{"compound": "ZrSnS3Se", "space_group": "P3m1", "system": "Sb substituting for Sn (site 1 of 2), 1 in 6", "method": "optB88-vdW", "calculated E_gap (HOMO-LUMO) [eV]": 0.000}
{"compound": "rhombohedral Tl2InTiCl6 (thallium indium titanium chloride)", "space_group": "R-3", "system": "Br dopant on a Cl site, 1 in 18", "method": "HISS", "calculated E_gap (HOMO-LUMO) [eV]": 3.460, "cell spin magnetic moment [μB]": 3, "largest on-site spin moment [μB]": 0.885}
{"compound": "cubic Mn-Co-Al compound Mn2CoAl", "space_group": "F-43m", "system": "Si dopant on an Al site, 1 in 8", "method": "r2SCAN+rVV10", "calculated E_gap (HOMO-LUMO) [eV]": 0.000}
{"compound": "tetragonal In2Ga3Sb5 (indium gallium antimonide)", "space_group": "I-4m2", "system": "neutral vacant In site, 30-atom cell", "method": "DFT (PBEsol)", "calculated E_gap (HOMO-LUMO) [eV]": 0.000}